Computed values

1. Ga₄AsTe₃ (space group Cmmm, orthorhombic): r²SCAN volume of the unit cell 374.7 Å³, number of atoms in the cell 16
2. (SF₃)(BF₄) (space group P23, cubic): r²SCAN+rVV10 volume of the unit cell 524.9 Å³, number of atoms in the cell 36
3. Zr₄N₃O (space group Cmmm, orthorhombic): HSE volume of the unit cell 190.7 Å³, number of formula units Z 2
4. SnCd₂Te₃ (space group I4/mmm, tetragonal): DFT-LDA volume of the unit cell 326.8 Å³, number of formula units Z 2
5. ScCo₂In (space group Fm3̄m, cubic): MS2 volume of the unit cell 232.1 Å³, number of atoms in the cell 16, volume per atom 14.51 Å³
6. Ca47VSn16O16 (space group I4/mmm): r²SCAN volume of the unit cell (Z = 2) 3549 Å³
7. A15 Mo₃Si: AM05 volume of the unit cell (8 atoms) 114.5 Å³, volume per atom 14.31 Å³
8. Ba₂HfPbO₆ (space group P4/mmm, tetragonal): GGA-PBEsol volume of the unit cell 149.0 Å³, number of formula units Z 1
9. NbW₂SnSi₅ (space group Cm, monoclinic): rev-vdW-DF2 volume of the unit cell 273.8 Å³, number of atoms in the cell 18
10. Rb₂PdAgF₆ (space group I4/mmm, tetragonal): PET-MAD-S 1.6 (machine-learned potential) volume of the unit cell (Z = 2) 325.0 Å³
11. Ca2V3O8 (space group C2/m): HSE volume of the unit cell 311.5 Å³, number of atoms in the cell 26, volume per atom 11.98 Å³
12. RbLi₂YCl₆ (space group R3̄, rhombohedral): r²SCAN volume of the unit cell (hexagonal axes, Z = 3) 879.8 Å³
13. FrGdHgS₃ (space group Cmcm, orthorhombic): r²SCAN+rVV10 volume of the unit cell (24 atoms) 698.2 Å³
14. Zr₂PtNi₃In₂ (space group P4̄m2, tetragonal): HSE volume of the unit cell (Z = 1) 128.8 Å³
15. K₂MnI₅Cl (space group I4mm, tetragonal): HSE volume of the unit cell 693.5 Å³, number of atoms in the cell 18
16. Nb₄Rh₅Ir (space group P1̄, triclinic): r²SCAN volume of the unit cell (10 atoms) 153.0 Å³, volume per atom 15.30 Å³
17. Ba₅Bi₂O₂ (space group C2/m, monoclinic): r²SCAN+rVV10 volume of the unit cell 718.7 Å³, number of atoms in the cell 18
18. Na₂CaSi₄ (space group R3̄m, rhombohedral): r²SCAN volume of the unit cell (hexagonal axes) 513.9 Å³, number of formula units Z 3
19. HfSb₂ (space group I4/mcm, tetragonal): HSEsol volume of the unit cell 275.7 Å³, number of atoms in the cell 12
20. beta-cristobalite SiO2 (space group I-42d): DFT-LDA volume of the unit cell 156.5 Å³, number of atoms in the cell 12
21. ScAlO₃ (space group R3c, rhombohedral): MACE-MPA-0+D3(BJ) (machine-learned potential) volume of the unit cell (hexagonal axes) 293.7 Å³, number of atoms in the cell 30
22. TiCoCuAl (space group Pmm2, orthorhombic): WC volume of the unit cell 51.52 Å³, number of formula units Z 1, volume per atom 12.88 Å³
23. CSe₂ (space group C2/c, monoclinic): PET-OMAD-S+D3(BJ) (machine-learned potential) volume of the unit cell 293.9 Å³, number of atoms in the cell 12, volume per atom 24.49 Å³
24. BaMo2N4 (space group P6322): r²SCAN volume of the unit cell (14 atoms) 250.3 Å³